* Y2HfN3 in P-3m1: r2SCAN wavelength at the reflectance minimum 550 nm, reflectance at the dip 2 %